Computed values

| Formula | Space group | Method | Result |
|---|---|---|---|
| rhombohedral SnIn2MnO6 | R-3 | HSE06 hybrid DFT | calculated direct band gap 1.82 eV; calculated band gap with SOC 1.79 eV |
| Fe5Co4Ni | P4/m | PBEsol+SOC | near-Fermi-level density of states (DOS, window half-width ≈ 0.4 eV) 0.994 states/eV per atom; max. atomic spin moment ms 2.687 μ_B; maximum absolute m_orb over all atomic sites 0.066 μ_B |
| orthorhombic W3Ta | Immm | r2SCAN meta-GGA | axial thermal expansivity (1/a)(da/dT) at 300 K 4.6 ppm/K; linear thermal expansion coefficient αb at 300 K 4.8 ppm/K; c-axis CTE at 300 K 4.0 ppm/K |
| orthorhombic SnAgYS3 | Pnma | r²SCAN shifted to the HSE06 gap | long-wavelength refractive index 2.79; ε∞ 7.77; n at 589 nm 3.13; Δn(λ → ∞) 0.154; birefringence at a wavelength of 589 nm 0.215; photon energy hν at the 1 per micron onset of direct absorption 2.47 eV |